Sc5Hf [C2/m] was studied in r2SCAN, where its energy above the convex hull equals 103 meV per atom, its atomization energy per atom equals 4.31 eV/atom, its N(EF) equals 1.28 per eV per atom, its bare linear specific-heat coefficient γb equals 18.12 mJ/(mol K²), its theoretical density equals 4.55 g/cc and its heat of formation with spin-orbit effects included equals 0.100 eV/atom.